Cs2Ce2SnSe6 in C2/m was studied in r²SCAN+rVV10 shifted to the HSE06 gap, where its calculated onset above band gap equals 0.16 eV, its onset of direct absorption at 10 per μm equals 1.74 eV, its direct absorption at 589 nm equals 0.13 per μm and its efficiency of an ideal solar cell 0.5 μm thick by direct absorption equals 24.8 %.
amorphous La50Ta50 oxide was studied in r²SCAN+rVV10 (remark: a learned potential made the glass; this method failed its lab check; its conductivities tend to be low), where its Allen-Feldman thermal conductivity (100 K) equals 0.383 W/(m K), its Allen-Feldman thermal conductivity (150 K) equals 0.502 W/(m K), its Allen-Feldman thermal conductivity (200 K) equals 0.588 W/(m K), its Allen-Feldman thermal conductivity (250 K) equals 0.649 W/(m K), its Allen-Feldman thermal conductivity (400 K) equals 0.746 W/(m K) and its Allen-Feldman thermal conductivity (500 K) equals 0.776 W/(m K).
Within r²SCAN+rVV10, SbAs2 in C2/m is found to have a field gradient Vzz (Sb) of 7.95 ×10²¹ V/m², a field gradient's asymmetry (Sb) of 0.30, a quadrupole coupling size (Sb) of 104 MHz and a highest NQR line (Sb) of 30.8 MHz.
Within r²SCAN, Li2AgPb in F-43m is found to have a phonon energy below which half of the resistivity at 77 K lies of 5.5 meV.
Within r²SCAN, BaYSn in P4/nmm is found to have a net moment of 0.00 μB/atom.
Mg2Ga2Te5 in P-3m1 was studied in r²SCAN+rVV10, where its shear modulus equals 18 GPa and its Young's modulus equals 46 GPa.
Pd2PtAu in R-3m was studied in r²SCAN, where its mean spins with what they induce (Pd) equals 0.25 μB and its mean spins with what they induce (Pt) equals 0.32 μB.
Within r²SCAN, ErPdSb in F-43m (at a temperature of 300 K) is found to have a frequency below which heat is carried (50%) of 59 cm-1 and a frequency below which heat is carried (90%) of 119 cm-1.
Nb3B2 in P4/mbm was studied in r²SCAN, where its volume equals 12.7 Å³/atom.
Within r²SCAN, Tl2WO6 in P2/c is found to have a bulk modulus of 97 GPa.
V 2p3/2 core electrons in NbVO4 in I41md was studied in r²SCAN+U, where its binding energy from the valence band top equals 514.60 eV.
cubic ZnSe(110) with a rock-salt InTe(100) overlayer was studied in r²SCAN+rVV10 with HSE06 band edges (remark: this method failed a lab check: a barrier's change between two metals on one substrate), where its electron barrier equals 1.08 eV and its hole barrier equals 1.26 eV.
Within r²SCAN, WCo2Ir in Cmcm (remark: metallic, and in good metals electrons carry most of the heat) is found to have a bulk over shear modulus of 1.96, a longitudinal sound speed of 5.41 km/s, a transverse sound speed of 2.98 km/s, a mean sound speed of 3.32 km/s, a Debye temperature of 425 K and a minimum lattice thermal conductivity of 1.2 W/(m K).
the (2 1 0) cubic Zn2Ti3O8 surface (top layer O, then Zn and TiO3) was studied in r²SCAN, where its surface energy equals 1.23 J/m2.
La6CuZn5 in Immm was studied in r²SCAN, where its mean Bader basin volume (La) equals 25.5 Å³, its mean Bader basin volume (Cu) equals 26.0 Å³ and its mean Bader basin volume (Zn) equals 26.8 Å³.
Be5CN2 in R-3m was studied in diffusion Monte Carlo on cohesion (with LDA's fixed nodes, against r²SCAN), where its correction by diffusion Monte Carlo to the cohesive energy equals -0.28 eV per atom.
Within r²SCAN, MoNi8 in I4/mmm is found to have a net moment of 0.19 μB/atom.
Ba2TeF2 in I4/mmm was studied in r²SCAN+rVV10 shifted to the HSE06 gap, where its onset of direct absorption at 1 per μm equals 3.26 eV, its calculated onset above band gap equals 0.06 eV, its onset of direct absorption at 10 per μm equals 3.91 eV, its direct absorption at 589 nm equals 0.00 per μm and its efficiency of an ideal solar cell 0.5 μm thick by direct absorption equals 2.4 %.
Within r²SCAN+U, Ca4Mn3O3(BO3)3(CO3) in P63 is found to have a switching barrier upper bound of 389 meV/atom.
Within r²SCAN, TaCrIr2 in I4/mmm is found to have a field gradient Vzz (Cr) of -1.57 ×10²¹ V/m² and a field gradient's asymmetry (Cr) of 0.54.
Within r²SCAN, La3Pd2Zn2Si4 in Immm is found to have a mean Bader basin volume (La) of 21.7 Å³, a mean Bader basin volume (Pd) of 23.5 Å³, a mean Bader basin volume (Zn) of 15.6 Å³ and a mean Bader basin volume (Si) of 20.8 Å³.
Rb2NaLuCl6 in Fm-3m was studied in r²SCAN+rVV10, where its energy above hull equals 8 meV/atom, its cohesive energy equals 3.99 eV/atom and its density equals 3.40 g/cm³.
Within r²SCAN+U, BaZnCrF7 in P21/c is found to have a site moments (Cr) of 2.38 μB.
Within r²SCAN+rVV10, Mg2WSe5 in P21/c is found to have a density of 5.70 g/cm³, an energy above competing phases of 83 meV/atom and a cohesive energy of 4.08 eV/atom.